r2SCAN gives TaMo3 [Immm] a cell volume of 129.1 Å³ and a number of formula units Z of 2.
PBEsol gives Hf2TiO6 [P-3m1] a cell volume of 91.56 Å³, a number of formula units Z of 1 and a volume per atom of 10.17 Å³.
rigid-ion Morse (force field) predicts that rhombohedral MgO2Zn [R-3m, #166] has a cell volume (hexagonal axes) of 222.9 Å³ and a number of formula units Z of 6.
r2SCAN predicts that orthorhombic Rh5Zr3 [Cmcm, #63] has a cell volume of 526.7 Å³ and a number of atoms in the cell of 32.
r2SCAN predicts that NiRhPdAl [F-43m] has a cell volume of 209.9 Å³, a number of atoms in the cell of 16 and a volume per atom of 13.12 Å³.
r2SCAN predicts that monoclinic Mg2O6Sn3Zn [Cm, #8] has a cell volume (24 atoms) of 397.1 Å³.
OFR2 predicts that zinc-blende MnN [F-43m, #216] has a cell volume (Z = 4) of 78.72 Å³.
r2SCAN gives Ba4Fe3S6F4 [Pnma] a cell volume of 1445 Å³ and a number of formula units Z of 4.
r2SCAN predicts that tetragonal BeLi2S4Si [I-4, #82] has a cell volume (Z = 2) of 284.8 Å³.
mBEEF predicts that orthorhombic CuP3Si2 [Imm2, #44] has a cell volume of 212.7 Å³ and a number of formula units Z of 2.
r2SCAN predicts that MgCu2SiSSe3 [Cm] has a cell volume (16 atoms) of 336.1 Å³ and a volume per atom of 21.01 Å³.
r2SCAN predicts that ScNb3S6 [P6322] has a cell volume of 379.0 Å³ and a number of formula units Z of 2.